Calculated properties

r²SCAN+rVV10 gives RbC3O3 (No. 12) an ω_max(Γ) without LO-TO splitting of 1677 1/cm, a scattering efficiency S of the strongest band at Raman shifts from 120 to 400 cm⁻¹ of 1302.2 10⁻⁹ per cm and steradian, an integrated intensity of the strongest Raman peak between 120 and 400 cm⁻¹ relative to the whole spectrum of 14 % and a total Raman scattering efficiency in the 120–400 cm⁻¹ range (excluding LO modes) of 2509.2 10⁻⁹ per cm and steradian.